Task: estimate the DFT (r2SCAN) result for SrMoS₄ [I4₁/a, No. 88].
Answer: hole effective mass mh* harmonically averaged over directions 1.327 m_0

Q: What does PBEsol+U+V give for VPS₃ [R3̄, No. 148] (element: V)?
A: The average Hubbard interaction ⟨U⟩ by the linear-response (LR) method is 6.13 eV, the metal–ligand Hubbard ⟨V⟩ (LR) is 0.51 eV and the d-orbital contribution to the valence band maximum from PBEsol+U+V is 19 %.

Q: What does DFT-PBEsol give for Ru₄Ti₃Al [Im3̄m, No. 229]?
A: The heat of formation is -0.77 eV atom⁻¹.

Q: What does r2SCAN+rVV10 give for Li₂TiS₃ [Fddd, No. 70]?
A: The volume per atom is 16.1 Å3/atom.

Task: estimate the DFT (r2SCAN) result for BaCuS₂ [Cmce, No. 64].
Answer: calculated density 5.05 g cm⁻³, formation energy ΔEcp relative to the most competing phases 83 meV/atom and cohesion energy 4.24 eV atom⁻¹

Experiment gives Gd5Pd2 (Fd-3m) a saturation moment per atom of 4.93 μB.
Q: What does DFT (r2SCAN) give for Gd₅Pd₂ [C2/c, No. 15]?
A: The maximum atomic magnetic moment μ_max is 7.33 μB, the spontaneous magnetization is 2.35 T, the modulus of the electron spin polarization P(EF) is 35 % and the magnetic energy difference ΔE = E_other − EFM (lowest-energy other order) is 17 meV per magnetic atom.

Task: estimate the DFT-PBE result for Zr₃Ti₃Si₂B [P6̄2m, No. 189].
Answer: calculated density 5.35 g cm⁻³, formation energy ΔEcp relative to the most competing phases 4 meV/atom, cohesion energy 6.23 eV atom⁻¹ and total DOS at the Fermi energy 0.69 per eV per atom

Task: estimate the WC result for ScAlN₂ [P4/mmm, No. 123].
Answer: hole effective mass mh* harmonically averaged over directions 0.273 m_0

Task: estimate the DFT (LDA) result for Al2PSb [R3m].
Answer: heat of formation -0.34 eV atom⁻¹

Q: What does hybrid DFT (HSE06) give for TlGe3TeI5 [P3m1]?
A: The computed energy gap is 0.80 eV.

Task: estimate the DFT-PBE result for LiMgPdCd [F4̄3m, No. 216].
Answer: heat of formation -0.46 eV atom⁻¹

Experimentally, Al0.5In0.5P (alloy, F-43m) has an electron mobility of 400 cm²/(V s) (1e+17 carriers per cm³, 300 K, n-type, Se-doped).
Task: estimate the PBEsol on HSE06 bands with spin–orbit coupling result for InAlP₂ [P3m1, No. 156] (-1.6% biaxial strain in the (0001) plane).
Answer: orientation-averaged electron mobility at 300 K 177.2 cm²/(V s), mean μe in the strained plane at 300 K 168.3 cm²/(V s), electron mobility μe normal to the strain plane at 300 K 195.2 cm²/(V s), hole mobility at 300 K averaged over x, y and z 159.9 cm²/(V s), in-plane averaged hole mobility μh (strained plane, T = 300 K) 202.2 cm²/(V s) and mobility of holes along the normal to the strained plane at T = 300 K 75.48 cm²/(V s)